| compound | functional | remark | result |
|---|---|---|---|
| Pnma lanthanum lutetium oxide (001) on top of Pbcn rhodium(III) sulfide (001) | r2SCAN+rVV10 | - | interfacial work of separation 1.75 J/m2; closest atomic contact across the interface 2.08 Å; interface dipole barrier -2.03 eV |
| Fm-3m calcium fluoride (111) on top of Fm-3m ceria(111) | r2SCAN+rVV10 | - | interfacial work of separation 1.42 J/m2; closest atomic contact across the interface 2.41 Å; interface dipole barrier -0.0346 eV |
| P6<sub>3</sub>/mmc thallium(0001) on top of Fm-3m tantalum nitride (100) | r2SCAN+rVV10 | - | interfacial work of separation 1.11 J/m2; closest atomic contact across the interface 3.04 Å; Φ(Tl) − Φ(TaN) 0.580 eV |
| Pm-3n Nb<sub>3</sub>Te(100) on top of P6<sub>3</sub>/mmc magnesium(10-10) | r2SCAN+rVV10 | - | interfacial work of separation 2.31 J/m2; closest atomic contact across the interface 2.78 Å; Φ(Nb<sub>3</sub>Te) − Φ(Mg) 0.22 eV |
| P6<sub>3</sub>/mmc Ti<sub>2</sub>AlN(0001) on top of P4/nmm tin monoxide (001) | r2SCAN+rVV10 | this method failed a lab check: work of separation | interfacial work of separation 1.79 J/m2 |
| TiN(001) on Ga2O3(100) (β-gallia structure) | r2SCAN+rVV10 | this method failed its lab check | interfacial work of separation 0.73 J/m2; work of adhesion (lesser of the work of separation and twice the metal surface energy) 0.73 J/m2; equilibrium wetting angle θ<sub>eq</sub> 126 deg |
| Fm-3m cobalt disilicide (111) on top of I-42d silver gallium sulfide (110) | r2SCAN+rVV10 | this method failed a lab check: work of separation | interfacial work of separation 1.22 J/m2 |
| Fdd2 Sr<sub>3</sub>P<sub>4</sub>(110) on top of Fd-3m germanium(100) | r2SCAN+rVV10 | - | interfacial work of separation 1.13 J/m2; closest atomic contact across the interface 2.30 Å; interface dipole barrier -1.49 eV |
| Pm-3m nickel monoaluminide (110) on top of Pna2<sub>1</sub> zinc germanium nitride (010) | r2SCAN+rVV10 | this method failed a lab check: work of separation | interfacial work of separation 1.68 J/m2 |
| P6<sub>3</sub>/mmc osmium(10-11) on top of P-6m2 molybdenum phosphide (10-11) | r2SCAN+rVV10 | - | interfacial work of separation 5.10 J/m2; closest atomic contact across the interface 2.36 Å; Φ(Os) − Φ(MoP) 0.949 eV |
| F-43m NdPdBi(110) on top of F-43m boron arsenide (110) | r2SCAN+rVV10 | - | interfacial work of separation 1.45 J/m2; closest atomic contact across the interface 2.47 Å; interface dipole barrier -1.20 eV |
| P2<sub>1</sub>/m tantalum triselenide (10-1) on top of C2/m arsenic telluride (100) | r2SCAN+rVV10 | this method failed a lab check: work of separation | interfacial work of separation 0.206 J/m2 |
| Fm-3m calcium oxide (100) on top of R-3c aluminum fluoride (01-12) | r2SCAN+rVV10 | - | interfacial work of separation 0.360 J/m2; closest atomic contact across the interface 2.39 Å; interface dipole barrier -0.0130 eV |
| Im-3m lithium(100) on top of P2<sub>1</sub> HZO(001) [ferroelectric hafnia (100)] | r2SCAN+rVV10 | this method failed a lab check: work of separation | interfacial work of separation 1.58 J/m2 |
| I4/mmm molybdenum disilicide (001) on top of Fm-3m rubidium chloride (100) | r2SCAN+rVV10 | this method failed a lab check: work of separation | interfacial work of separation 0.30 J/m2 |
| I-42d AgInSe2(101) on I4/mmm Ba2ZnN2(110) | r2SCAN+rVV10 | - | interfacial work of separation 1.23 J/m2; closest atomic contact across the interface 2.15 Å; interface dipole barrier 2.55 eV |